CaAl2Ge2O8 (space group P-3), hole carriers / r²SCAN + SOC (remark: The holes are so heavy that they may hop rather than move in bands, which the calculation assumes) / thermoelectric power (TEP) at 300 K with doping of 1e+18 per cubic centimetre 774 uV/K / thermoelectric power (TEP) at 300 K with doping of 1e+19 per cubic centimetre 576 uV/K / thermoelectric power (TEP) at 300 K with doping of 1e+20 per cubic centimetre 377 uV/K / thermoelectric power (TEP) at 300 K with doping of 1e+21 per cubic centimetre 178 uV/K